First-principles data

TiPtAl2 (P4/mmm) was studied in EAM (force field) (remark: doubtful: it relaxed to a cell whose proportions differ from the given one's by over 8%), where its lowest zone-centre optic mode frequency (negative when imaginary) equals 99.32 cm^-1.

YScMgRu (P4mm) was studied in DFT-r2SCAN, where its average Bader charge of Y equals 1.34 e, its average Bader charge of Sc equals 1.36 e, its average Bader charge of Mg equals -0.23 e and its average Bader charge of Ru equals -2.47 e.